Computed values

r2SCAN+U+rVV10 gives NpMnNaBr6 in P-31c a total magnetic moment per formula unit of 0.00 μB.
r2SCAN+rVV10 gives PdNa2O3 in C2/m a magnetic moment of 0.00 μB/formula unit.